compound & symmetry & case & functional & result \\
\hline
Cs2 S4 Zn3 & Ibam & temperature: 300 K & r2SCAN+rVV10 & median phonon mean free path for heat conduction 28 nm; median phonon group velocity (heat-carrying modes) 1.9 km/s; median relaxation time of heat-carrying phonons 13 ps \\
ScWN3 & R3c & Sc on W's site & DD-RSH-CAM & ε(3+/3-) − E$_v$ 1.28 eV; E$_c$ − ε(3+/3-) 1.11 eV \\